Calculated properties

## yttrium gallium iodide (YGaI) [P-3m1]
r2SCAN+rVV10 results
volume of the unit cell (Z = 2): 171.6 Å³
volume per atom: 28.60 Å³

## hafnium zirconium oxide (Hf₇ZrO₁₆) [P-42m]
r2SCAN results
volume of the unit cell: 337.2 Å³
number of formula units Z: 1

## Zr2Si2AsTe [I4/mmm]
r2SCAN results
volume of the unit cell: 525.4 Å³
number of formula units Z: 4

## intermetallic FeCo₂Ga₄ [I4/mmm]
PBEsol results
volume of the unit cell (14 atoms): 178.7 Å³

## magnesium tantalum nitride (Mg₂TaN₃) [C2/m]
PBEsol results
volume of the unit cell (Z = 4): 248.1 Å³

## Sc2Ga2Sn [P4/mbm]
r2SCAN results
volume of the unit cell (Z = 2): 198.6 Å³

## Na₂Si₂S₅ [Pbcn]
HSE06 results
volume of the unit cell (Z = 4): 963.7 Å³
volume per atom: 26.77 Å³

## lithium iron fluoride (LiFe₂F₆) [I2₁2₁2₁]
r2SCAN+U results
volume of the unit cell: 549.7 Å³
number of atoms in the cell: 36